trigonal Hf2Zr2O in P-3m1, #164 by r²SCAN -> ΔE_f -1.11 eV per atom
HfSe3(001) contacted by Pt(100) by r²SCAN+rVV10 with HSE06 band edges (remark: this method failed a lab check: a barrier's change between two metals on one substrate) -> Schottky barrier height for electrons 0.09 eV, Schottky barrier height for holes 0.73 eV
rutile GeO2 in P42/mnm, #136, Pt substituting for Ge, 1 out of 8 by LDA (remark: doubtful: it includes the strain energy of another functional's geometry) -> substitution energy 3.58 eV
cubic U2Ni21B6 in Fm-3m, #225 by r²SCAN -> imaginary part of the relative permittivity at 633 nm 24
cubic Cs2AgLuBr6 in Fm-3m, #225 by r²SCAN with spin–orbit coupling -> SOC-induced valence-band spin splitting 0.00 meV, VB spin-splitting coefficient α 0.00 eV Å, SOC-induced conduction-band spin splitting 0.00 meV, conduction-band spin-splitting coefficient α 0.00 eV Å
Cu3CrS4 in P-43m by r²SCAN -> bulk elastic modulus 45 GPa
tetragonal Ca2LaGaO in P4/mmm, #123 by r²SCAN -> 5d-projected electron count per La site in the occupied bands 2.2, E_F-referenced center of mass of the occupied La 5d partial DOS -2.23 eV, 4f-projected electron count per La site in the occupied bands 0.2, E_F-referenced center of mass of the occupied La 4f partial DOS -2.77 eV, 4s-projected electron count per Ga site in the occupied bands 1.4, E_F-referenced center of mass of the occupied Ga 4s partial DOS -5.73 eV
tetragonal Sr2CuCrO3S in P4/nmm, #129, temperature: 300 K by r²SCAN -> frequency at 50% cumulative lattice thermal conductivity for 100 nm grains 111 cm-1, frequency at 90% cumulative lattice thermal conductivity for 100 nm grains 380 cm-1